Simulation summary

r2SCAN gives Ca3(AsO4)2 (tricalcium arsenate) [R-3m] (remark: has imaginary modes; without LO-TO splitting) a top optical phonon of 914 cm⁻¹.

r2SCAN+rVV10 predicts that Ti2AsTe2 [R-3m] has a shear modulus of 27.7 GPa, a Young's modulus of 68.7 GPa, a Poisson ratio of 0.24, a density of 6.14 g/cm³, a hydrostatic bulk modulus of 38.4 GPa and a universal anisotropy index of 2.0.